First-principles data

| Crystal | Space group | Method | Result |
|---|---|---|---|
| La₅CoGe₂ | Pbam | r²SCAN | μ_0M 0.002 T; DOS spin polarization at E_F -13 % |
| CaMn2HfO6 | R3 | r2SCAN+U | μ_0M 0.80 T |
| LaZrSn | I4/mmm | r²SCAN | μ_0M 0.24 T; DOS spin polarization at E_F 23 % |
| UCuPN | P4/nmm | r²SCAN | μ_0M 0.21 T; DOS spin polarization at E_F 79 % |
| K₂NpF₆ | Immm | r²SCAN | μ_0M 0.23 T |
| L21 Mn₂TiAl | - | r²SCAN | μ_0M 0.71 T; DOS spin polarization at E_F 18 % |
| CeMoBO6 | P21/c | r2SCAN+U | μ_0M 0.10 T |
| Tl₃PuCl₆ | P2₁/c | r2SCAN+U | μ_0M 0.18 T |
| Gd₃Y₅O₁₂ | P1 | r²SCAN | μ_0M 0.27 T |
| Sc₃CoGe₂ | Pnma | r²SCAN | μ_0M 0.023 T; DOS spin polarization at E_F -17 % |
| KCu6Cl12 | R-3 | r2SCAN+rVV10 | μ_0M 0.14 T; DOS spin polarization at E_F -100 % |
| V₃C₂As | P6₃/mmc | r²SCAN | μ_0M 0.082 T; DOS spin polarization at E_F 12 % |
| Ti3Br7Cl | Cm | r2SCAN+U+rVV10 | μ_0M 0.16 T |
| CsLiNpBr₅ | P1̄ | r2SCAN+rVV10 | μ_0M 0.17 T |
| TaMoPt₂ | I4/mmm | r²SCAN | μ_0M 0.075 T; DOS spin polarization at E_F 18 % |
| KPb2PuBr8 | P2/m | r2SCAN+rVV10 | μ_0M 0.13 T |
| Ba₂BiNiO₆ | Fm3̄m | r2SCAN+U | μ_0M 0.084 T; DOS spin polarization at E_F 100 % |
| Ba₂PtInO₆ | R3̄m | r²SCAN | μ_0M 0.079 T; DOS spin polarization at E_F -100 % |
| BiPuO₄ | I4₁/amd | r2SCAN+U | μ_0M 0.46 T; DOS spin polarization at E_F 35 % |
| ZrFe₄Ga | F4̄3m | r²SCAN | μ_0M 1.13 T; DOS spin polarization at E_F -35 % |
| TlPbCeCl6 | P-31c | r2SCAN+U | μ_0M 0.037 T |
| AcCr(PO₄)₂ | P3̄ | r2SCAN+U | μ_0M 0.24 T |
| CsEuAsS₃ | P2₁/c | r2SCAN+rVV10 | μ_0M 0.49 T |
| KTlPuCl6 | P-31c | r2SCAN+rVV10 | μ_0M 0.16 T |